First-principles data

When RuNiGaMg in No. 47 is calculated with optB86b-vdW, the volume is 13.4 Å³/atom.